Crystal; Symmetry; Functional; Energy width ΔE of the transparent range above the lowest plasmon resonance [eV]; Hyperbolic window width ΔE [eV]; C* value in CIELAB colour space; Lightness L*; a* (+ red, − green); b* value
Nb₃ZnMgLiN₆; C2; r2SCAN; 0.42; 0.43; 6; 64; -2; -6
Sc6Ga2N; Fm-3m; r2SCAN; 0.00; 0.00; 11; 74; 11; 0.0